Simulation summary

Calculations on V$_{2}$RuSi [#40] (spin-orbit: if heavy) with linear response in r²SCAN yield an electron-phonon mass enhancement parameter λ of 0.39. Calculations on hexagonal ZrP [#194] with linear response in PBEsol yield an electron-phonon mass enhancement parameter λ of 0.22.